1. largely disordered Y3Mg/a-ZrO2 stack: r2SCAN meta-GGA (remark: a learned potential made the glass; this method failed its lab check) Φ_m,eff 3.575 eV
2. largely disordered Pb/a-HfO2 stack, interfacial oxygen 4.5 nm⁻²: r2SCAN meta-GGA (remark: a learned potential made the glass; this method failed its lab check) Φ_m,eff 4.689 eV
3. Au3Pt/a-HfSiO4 stack: r2SCAN meta-GGA (remark: a learned potential made the glass; this method failed a lab check: effective work function on HfO₂) Φ_m,eff 5.22 eV
4. crystalline HfMo/a-ZrO2 stack, interfacial oxygen 4.5 nm⁻²: r2SCAN meta-GGA (remark: a learned potential made the glass; this method failed its lab check) Φ_m,eff 3.415 eV
5. IrMn/a-SiO2 stack: r2SCAN meta-GGA (remark: a learned potential made the glass) Φ_m,eff 4.645 eV, electrode work function (WF) after interface cleavage 4.862 eV, work of separation with slabs frozen at the interface geometry 0.851 J m⁻²
6. crystalline Ta3Os/a-Al2O3 stack, interfacial oxygen 7 nm⁻²: r2SCAN meta-GGA (remark: a learned potential made the glass; this method failed its lab check) Φ_m,eff 4.527 eV
7. largely disordered Mo3Ca/a-HfO2 stack, interfacial oxygen 4.5 nm⁻²: r2SCAN meta-GGA (remark: a learned potential made the glass; this method failed its lab check) Φ_m,eff 3.513 eV
8. largely disordered TlZn/a-ZrO2 stack, interfacial oxygen 2 nm⁻²: r2SCAN meta-GGA (remark: a learned potential made the glass; this method failed its lab check) Φ_m,eff 4.346 eV
9. Nb on amorphous HfSiO4: r2SCAN meta-GGA (remark: a learned potential made the glass; this method failed a lab check: effective work function on HfO₂) Φ_m,eff 4.01 eV
10. crystalline TaAlC2 on amorphous ZrO2: r2SCAN meta-GGA (remark: a learned potential made the glass; this method failed its lab check) Φ_m,eff 4.400 eV
11. CrPt on amorphous SiO2: r2SCAN meta-GGA (remark: a learned potential made the glass) Φ_m,eff 4.47 eV, electrode work function (WF) after interface cleavage 4.50 eV, work of separation with slabs frozen at the interface geometry 1.12 J m⁻²
12. crystalline Mo3WN4/a-Al2O3 stack, interfacial oxygen 4.5 nm⁻²: r2SCAN meta-GGA (remark: a learned potential made the glass; this method failed its lab check) Φ_m,eff 5.002 eV